[r2SCAN meta-GGA] orthorhombic Fr₃RuH₇ [Fmm2]: electron density of states mass = 0.91 m_e, effective density of conduction states at 300 K = 2.2e+19 per cm³, distance to the next conduction band = 0.14 eV, hole mass = 15 m_e, hole density of states mass = 17 m_e, effective density of valence states at 300 K = 1.7e+21 per cm³
[r2SCAN+U] KWF5 [C2/c]: electron density of states mass = 22 m_e, effective density of conduction states at 300 K = 2.6e+21 per cm³, distance to the next conduction band of its spin = 0.97 eV, hole density of states mass = 33 m_e, effective density of valence states at 300 K = 4.8e+21 per cm³, distance to the next valence band of its spin = 0.27 eV
[r2SCAN+rVV10] monoclinic Tl₃BiSc₂Se₆ [C2/m]: electron density of states mass = 0.52 m_e, effective density of conduction states at 300 K = 9.4e+18 per cm³, distance to the next conduction band = 0.72 eV, hole mass = 0.30 m_e, hole density of states mass = 0.33 m_e, effective density of valence states at 300 K = 4.8e+18 per cm³
[r2SCAN+U] monoclinic Ba₂AgCo₃F₁₂ [C2/m]: electron density of states mass = 19 m_e, effective density of conduction states at 300 K = 2e+21 per cm³, distance to the next conduction band of its spin = 0.08 eV, distance to the conduction bottom of the other spin = 2.78 eV, hole mass = 35 m_e, hole density of states mass = 18 m_e
[r2SCAN+rVV10] monoclinic K₂Zr(C₂O₄)₃·2H₂O [C2/c]: electron density of states mass = 6.9 m_e, effective density of conduction states at 300 K = 4.5e+20 per cm³, distance to the next conduction band = 0.29 eV, hole mass = 45 m_e, hole density of states mass = 18 m_e, effective density of valence states at 300 K = 1.9e+21 per cm³
[r2SCAN+rVV10] Pa2N3Cl [C2/m]: electron density of states mass = 7.2 m_e, effective density of conduction states at 300 K = 4.8e+20 per cm³, distance to the next conduction band = 0.01 eV, hole mass = 3.1 m_e, hole density of states mass = 6.3 m_e, effective density of valence states at 300 K = 4e+20 per cm³
[r2SCAN+U] monoclinic Ca₂TaMoO₆ [P2₁/m]: electron density of states mass = 4.7 m_e, effective density of conduction states at 300 K = 2.6e+20 per cm³, distance to the next conduction band of its spin = 0.00 eV, hole mass = 3.8 m_e, hole density of states mass = 7.6 m_e, effective density of valence states at 300 K = 5.3e+20 per cm³
[r2SCAN meta-GGA] triclinic Hf₂ON₂ [P1]: electron density of states mass = 0.68 m_e, effective density of conduction states at 300 K = 1.4e+19 per cm³, distance to the next conduction band = 0.63 eV, hole mass = 4.0 m_e, hole density of states mass = 6.6 m_e, effective density of valence states at 300 K = 4.3e+20 per cm³
[r2SCAN meta-GGA] K2HgAcF8 [P-1]: electron density of states mass = 10 m_e, effective density of conduction states at 300 K = 8.5e+20 per cm³, distance to the next conduction band of its spin = 3.92 eV, distance to the conduction bottom of the other spin = 3.73 eV, hole mass = 38 m_e, hole density of states mass = 13 m_e
[r2SCAN meta-GGA] CaSi2O5 [P-1]: electron density of states mass = 0.47 m_e, effective density of conduction states at 300 K = 8.1e+18 per cm³, distance to the next conduction band = 1.40 eV, hole mass = 4.0 m_e, hole density of states mass = 4.7 m_e, effective density of valence states at 300 K = 2.5e+20 per cm³
[r2SCAN+U] cubic Ba₂MnIrO₆ [Fm-3m]: electron density of states mass = 5.3 m_e, effective density of conduction states at 300 K = 3.1e+20 per cm³, distance to the next conduction band of its spin = 0.20 eV, distance to the conduction bottom of the other spin = 2.51 eV, hole mass = 0.56 m_e, hole density of states mass = 4.2 m_e
[r2SCAN+rVV10] rhombohedral C₁₆H₂₄CoKO₁₀ [R3]: electron density of states mass = 26 m_e, effective density of conduction states at 300 K = 3.3e+21 per cm³, distance to the next conduction band = 0.00 eV, hole density of states mass = 43 m_e, effective density of valence states at 300 K = 7.2e+21 per cm³, distance to the next valence band = 0.00 eV
[r2SCAN+rVV10] hexagonal CeHICl [P6₃mc]: electron density of states mass = 24 m_e, effective density of conduction states at 300 K = 3e+21 per cm³, distance to the next conduction band of its spin = 0.00 eV, distance to the conduction bottom of the other spin = 0.78 eV, hole density of states mass = 24 m_e, effective density of valence states at 300 K = 2.9e+21 per cm³
[r2SCAN+rVV10] monoclinic LiPbLaSe₃ [P2₁/m]: electron density of states mass = 2.0 m_e, effective density of conduction states at 300 K = 7e+19 per cm³, distance to the next conduction band = 0.16 eV, hole mass = 0.57 m_e, hole density of states mass = 0.98 m_e, effective density of valence states at 300 K = 2.4e+19 per cm³
[r2SCAN+U] rhombohedral Li₈MnO₆ [R-3]: electron density of states mass = 4.7 m_e, effective density of conduction states at 300 K = 2.5e+20 per cm³, distance to the next conduction band of its spin = 0.19 eV, distance to the conduction bottom of the other spin = 1.08 eV, hole mass = 3.4 m_e, hole density of states mass = 3.8 m_e
[r2SCAN+rVV10] monoclinic KCaZnBr₅ [C2/c]: electron density of states mass = 0.41 m_e, effective density of conduction states at 300 K = 6.6e+18 per cm³, distance to the next conduction band = 0.72 eV, hole mass = 2.6 m_e, hole density of states mass = 2.5 m_e, effective density of valence states at 300 K = 1e+20 per cm³
[r2SCAN+rVV10] LaPdSb [F-43m]: electron density of states mass = 2.7 m_e, effective density of conduction states at 300 K = 1.1e+20 per cm³, distance to the next conduction band = 1.86 eV, hole mass = 0.25 m_e, hole density of states mass = 0.65 m_e, effective density of valence states at 300 K = 1.3e+19 per cm³
[r2SCAN meta-GGA] tetragonal Rb₂VOF₅ [I4mm]: electron density of states mass = 15 m_e, effective density of conduction states at 300 K = 1.4e+21 per cm³, distance to the next conduction band = 0.82 eV, hole mass = 20 m_e, hole density of states mass = 23 m_e, effective density of valence states at 300 K = 2.9e+21 per cm³
[r2SCAN+rVV10] monoclinic BiCdO₂Br [P2₁/m]: electron density of states mass = 0.55 m_e, effective density of conduction states at 300 K = 1e+19 per cm³, distance to the next conduction band = 0.98 eV, hole mass = 1.8 m_e, hole density of states mass = 3.0 m_e, effective density of valence states at 300 K = 1.3e+20 per cm³
[r2SCAN+rVV10] tetragonal Cd₄MnSeS₄ [I-4]: electron density of states mass = 0.19 m_e, effective density of conduction states at 300 K = 2.1e+18 per cm³, distance to the next conduction band of its spin = 1.31 eV, hole mass = 1.6 m_e, hole density of states mass = 3.2 m_e, effective density of valence states at 300 K = 1.4e+20 per cm³
[r2SCAN+U] orthorhombic MnWO₃Cl₂ [Cmcm]: electron density of states mass = 2.0 m_e, effective density of conduction states at 300 K = 7.2e+19 per cm³, distance to the next conduction band of its spin = 0.03 eV, hole mass = 2.8 m_e, hole density of states mass = 6.3 m_e, effective density of valence states at 300 K = 3.9e+20 per cm³
[r2SCAN meta-GGA] Li2InAsS4 [Imma]: electron density of states mass = 0.54 m_e, effective density of conduction states at 300 K = 1e+19 per cm³, distance to the next conduction band = 0.41 eV, hole mass = 0.67 m_e, hole density of states mass = 2.3 m_e, effective density of valence states at 300 K = 9e+19 per cm³
[r2SCAN+rVV10] cubic Cs₂LiTlCl₆ [Fm-3m]: electron density of states mass = 0.48 m_e, effective density of conduction states at 300 K = 8.3e+18 per cm³, distance to the next conduction band = 4.66 eV, hole mass = 2.4 m_e, hole density of states mass = 8.4 m_e, effective density of valence states at 300 K = 6.1e+20 per cm³
[r2SCAN meta-GGA] triclinic La₅MgIr₃O₁₆ [P-1]: electron density of states mass = 11 m_e, effective density of conduction states at 300 K = 9.4e+20 per cm³, distance to the next conduction band of its spin = 0.02 eV, hole mass = 7.4 m_e, hole density of states mass = 6.7 m_e, effective density of valence states at 300 K = 4.3e+20 per cm³
[r2SCAN meta-GGA] monoclinic K₃Tl₂CaO₆ [C2/m]: electron density of states mass = 2.9 m_e, effective density of conduction states at 300 K = 1.3e+20 per cm³, distance to the next conduction band of its spin = 2.54 eV, distance to the conduction bottom of the other spin = 1.84 eV, hole mass = 2.9 m_e, hole density of states mass = 6.3 m_e
[r2SCAN+rVV10] C12H9Cl3INO [P-1]: electron density of states mass = 6.2 m_e, effective density of conduction states at 300 K = 3.8e+20 per cm³, distance to the next conduction band = 0.07 eV, hole mass = 15 m_e, hole density of states mass = 8.9 m_e, effective density of valence states at 300 K = 6.6e+20 per cm³
[r2SCAN+U] triclinic Na₄CoO₄ [P-1]: electron density of states mass = 17 m_e, effective density of conduction states at 300 K = 1.8e+21 per cm³, distance to the next conduction band of its spin = 0.02 eV, hole mass = 7.5 m_e, hole density of states mass = 8.5 m_e, effective density of valence states at 300 K = 6.2e+20 per cm³
[r2SCAN meta-GGA] monoclinic Ca₄YbO(BO₃)₃ [Cm]: electron density of states mass = 14 m_e, effective density of conduction states at 300 K = 1.3e+21 per cm³, distance to the next conduction band of its spin = 3.82 eV, distance to the conduction bottom of the other spin = 3.88 eV, hole mass = 5.9 m_e, hole density of states mass = 7.0 m_e
[r2SCAN+U+rVV10] rhombohedral CsMoCl₆ [R3m]: electron density of states mass = 5.4 m_e, effective density of conduction states at 300 K = 3.1e+20 per cm³, distance to the next conduction band of its spin = 0.00 eV, distance to the conduction bottom of the other spin = 0.70 eV, hole mass = 8.4 m_e, hole density of states mass = 9.5 m_e
[r2SCAN+rVV10] tetragonal MnFeSe₂ [P-4m2]: electron density of states mass = 3.3 m_e, effective density of conduction states at 300 K = 1.5e+20 per cm³, distance to the next conduction band of its spin = 0.29 eV, hole mass = 6.1 m_e, hole density of states mass = 7.9 m_e, effective density of valence states at 300 K = 5.6e+20 per cm³
[r2SCAN meta-GGA] orthorhombic BaTi₂O₅ (barium dititanate) [Pnma]: electron density of states mass = 2.6 m_e, effective density of conduction states at 300 K = 1.1e+20 per cm³, distance to the next conduction band = 0.00 eV, hole mass = 5.2 m_e, hole density of states mass = 13 m_e, effective density of valence states at 300 K = 1.1e+21 per cm³
[r2SCAN+rVV10] rhombohedral SiAsTe₃ [R-3]: electron density of states mass = 0.36 m_e, effective density of conduction states at 300 K = 5.5e+18 per cm³, distance to the next conduction band = 0.40 eV, hole mass = 0.51 m_e, hole density of states mass = 2.2 m_e, effective density of valence states at 300 K = 8.3e+19 per cm³